First-principles data

Formula & Space group & Case & Theory & Remark & Result \\
\hline
Ti5SbP2 & I4/mcm & - & r2SCAN & - & DOS(EF) (with SOC) 0.46 per eV per atom \\
Mg16RhAl12 & R3m & - & r2SCAN & - & mean Bader effective charge QB of Mg 1.40 e; mean Bader effective charge QB of Rh -2.61 e; mean Bader effective charge QB of Al -1.65 e \\
Nb2MnPd9 & P4/mmm & - & r2SCAN & metallic, and in good metals electrons carry most of the heat & bulk-to-shear modulus ratio 2.23; P-wave velocity VP 5.30 km s⁻¹; transverse elastic wave velocity vt 2.80 km s⁻¹; vm 3.13 km s⁻¹; TD 377 K; κL,min 0.99 W/(m·K) \\
Li3NiIr5Zn & Cm & - & r2SCAN & the magnetic order is undecided & largest local moment 0.08 Bohr magnetons; net magnetization 0.01 T; abs(P(EF)) 2 %; energy gain of the FM state over the most stable alternative spin configuration 0.0 meV per magnetic atom \\
NaZnP (sodium zinc phosphide) & P4/nmm & substitutional aluminum impurity at the zinc site & HSE06 & - & E(0/+1) - E_VBM 1.75 eV; E_CBM - E(0/+1) 0.02 eV \\
amorphous HfSiO4 & - & Mn on Si's site, mean over sites & HSE06 & this method failed its lab check; a learned potential made the glass & effective Hubbard correlation energy U of the defect in the 0 charge state 0.98 eV; effective Hubbard correlation energy U of the defect in the -1 charge state 1.40 eV \\
C11b WSi2 & - & free holes & r2SCAN + SOC & The undoped crystal's own electrons and holes change the coefficient by 10 μV/K or more up to 10²⁰ per cm³ at 300 K, up to 10²¹ at 600 K and up to 10²¹ at 900 K, and the second set's often at heavier doping and lower temperature too. Those values, of which some even have their sign reversed, hang on the overlap, and on giving electrons and holes the same relaxation time. HSE06 gives these bands no gap & thermoelectric power (TEP) at 900 K with doping of 1e+18 per cubic centimetre 0 μV/K; thermoelectric power (TEP) at 900 K with doping of 1e+19 per cubic centimetre 0 μV/K; thermoelectric power (TEP) at 900 K with doping of 1e+20 per cubic centimetre 1 μV/K; thermoelectric power (TEP) at 900 K with doping of 1e+21 per cubic centimetre 11 μV/K \\
ordered Mg0.25Hg0.75Se & P-43m & - & HSE06 + SOC & - & ni at 600 K 2.2e+16 cm⁻³; ni at 900 K 3.6e+17 cm⁻³ \\
Rb6PuI8 (rubidium plutonium iodide) & R-3 & - & r2SCAN+U & - & rubidium electric field gradient (Vzz) -1.10 ×10²¹ V/m²; EFG asymmetry parameter η at the Rb site 0.96; magnitude of CQ(Rb) 3.54 MHz; highest nuclear quadrupole resonance frequency of rubidium 2.02 MHz \\
CaHgUBr6 (calcium mercury uranium bromide) & P-31c & - & r2SCAN+rVV10 & - & average electron effective mass 14.00 m0 \\
Sr3Cu4Zn2 & C2/m & - & r2SCAN & metallic, and in good metals electrons carry most of the heat & bulk-to-shear modulus ratio 2.50; P-wave velocity VP 3.72 km s⁻¹; transverse elastic wave velocity vt 1.90 km s⁻¹; vm 2.13 km s⁻¹; TD 222 K; κL,min 0.52 W/(m·K) \\
GeBr3Cl & Pmn21 & - & r2SCAN+rVV10 & - & volume 33 Å^3/atom \\
FeRhF6 (iron rhodium fluoride) & R-3 & at 300 K & r2SCAN+U & - & lattice thermal conductivity κL of an individual 100 nm crystallite along the a axis 8.1 W/(m·K); single-grain lattice thermal conductivity κl (b axis, 100 nm grain) 8.1 W/(m·K); lattice contribution to the thermal conductivity along c within one grain of size 100 nm 12 W/(m·K) \\
Ba2HfS4 (barium hafnium sulfide) & I4/mmm & - & r2SCAN + SOC & The undoped crystal's own electrons and holes change the coefficient by 10 μV/K or more up to 10¹⁸ per cm³ at 900 K, and the second set's often at heavier doping and lower temperature too. Those values hang on the gap, and on giving electrons and holes the same relaxation time. r2SCAN usually makes a gap too narrow. HSE06 gives these bands a gap of 1.62 eV & Sa (undoped, 600 K) -864 μV/K; Sa (undoped, 900 K) -590 μV/K; undoped thermopower at 600 K with ∇T along c 1246 μV/K; undoped thermopower at 900 K with ∇T along c 928 μV/K \\
ordered Cs0.5K0.5ZnAs & P-3m1 & (11-23) surface & r2SCAN+rVV10 & perhaps lowered by a distortion & specific surface energy 0.5 J/m^2 \\
CeFe3B2 (cerium iron boride) & Cmmm & - & r2SCAN & - & modulus of rigidity (G) 101 GPa; Young modulus 251 GPa \\